Calculated properties

Os3MnHf2 (#166)
functional: PET-OMat-S (machine-learned potential)
volume of the conventional unit cell (hexagonal axes, 18 atoms): 294.0 Å³

FeHfBa2O6 (#225)
functional: rMS-RPBEl
volume of the conventional unit cell: 524.1 Å³
number of formula units Z: 4
volume per atom: 13.10 Å³

Sn5Rh6B2 (#189)
functional: r2SCAN meta-GGA
volume of the conventional unit cell (Z = 1): 211.2 Å³
volume per atom: 16.25 Å³

cubic Laves phase Pd2Sr
functional: PET-OMAD-S (machine-learned potential)
volume of the conventional unit cell (24 atoms): 470.2 Å³
volume per atom: 19.59 Å³

sodium niobate (NaNbO3) (#160)
functional: PW91
volume of the conventional unit cell (hexagonal axes): 191.0 Å³
number of atoms in the cell: 15

NiZrGe2 (#129)
functional: vdW-DF3-opt1
volume of the conventional unit cell: 127.0 Å³
number of formula units Z: 2

Mg5NiIn (P4/mmm)
functional: HSE06 hybrid DFT
volume of the conventional unit cell: 143.6 Å³
number of formula units Z: 1

PdNb2 (#69)
functional: DFT (PBEsol)
volume of the conventional unit cell: 196.7 Å³
number of formula units Z: 4

ordered In0.4Al0.6P0.4Sb0.6 (#160)
functional: mBEEF
volume of the conventional unit cell (hexagonal axes, 30 atoms): 832.0 Å³

MoSrSe4 (#88)
functional: DFT (PBEsol)
volume of the conventional unit cell: 687.2 Å³
number of atoms in the cell: 24
volume per atom: 28.63 Å³

ilmenite-type calcium metaplumbate
functional: r2SCAN meta-GGA
volume of the conventional unit cell (hexagonal axes): 433.8 Å³
number of formula units Z: 6

Nb2BaKO6 (#123)
functional: DFT (PBE)
volume of the conventional unit cell (Z = 1): 135.4 Å³
volume per atom: 13.54 Å³

ZnAg2Ca2 (#12)
functional: DFT (PBEsol)
volume of the conventional unit cell (Z = 2): 229.8 Å³

LiNaB2C2 (#25)
functional: DFT (PBEsol)
volume of the conventional unit cell: 51.95 Å³
number of formula units Z: 1

SiAs2O5 (#4)
functional: HSEsol
volume of the conventional unit cell (16 atoms): 240.5 Å³

Nb2CSi (#166)
functional: DFT-LDA
volume of the conventional unit cell (hexagonal axes): 165.0 Å³
number of formula units Z: 3

AlBeThC2 (#156)
functional: vdW-DF-cx
volume of the conventional unit cell (Z = 1): 62.70 Å³
volume per atom: 12.54 Å³

AlPd2Ac (#63)
functional: r2SCAN meta-GGA
volume of the conventional unit cell (Z = 4): 385.9 Å³

CdZn2S3 (#36)
functional: PET-OMat-S (machine-learned potential)
volume of the conventional unit cell: 528.2 Å³
number of formula units Z: 4

Zn4SeSTe2 (#82)
functional: PBEsol0
volume of the conventional unit cell: 384.4 Å³
number of formula units Z: 2

RuNb2 (#123)
functional: r2SCAN meta-GGA
volume of the conventional unit cell (Z = 2): 99.01 Å³

Ti2ZrSb (#131)
functional: r2SCAN meta-GGA
volume of the conventional unit cell (Z = 2): 155.2 Å³

MgIn2S4 (P-42m)
functional: HSE06 hybrid DFT
volume of the conventional unit cell: 178.3 Å³
number of atoms in the cell: 7

Re3Mo5 (#115)
functional: r2SCAN meta-GGA
volume of the conventional unit cell (Z = 1): 123.4 Å³